Formula; Symmetry; Functional; Bulk modulus [GPa]
FeNi5W2; No. 139; r2SCAN; 274
HgZn2S2Te; No. 156; Stillinger-Weber (force field); 91
Ni2FeTe3; No. 11; r2SCAN+rVV10; 38
CaPdAs2; No. 63; r2SCAN; 62
lanthanum tritelluride; No. 63; r2SCAN+rVV10; 42
C20H24N2O6S2; No. 2; r2SCAN+rVV10; 14
CaMgIn5; No. 123; r2SCAN; 40
Sn5Ge10Si; No. 156; MACE-MPA-0 (machine-learned potential); 59
Zr2InS; R3m; PBEsol; 111
Mg4ZnSe5; No. 160; r2SCAN+rVV10; 54
Ti9SnSi2C6; No. 164; r2SCAN; 183
CeHf7O16; No. 2; r2SCAN; 207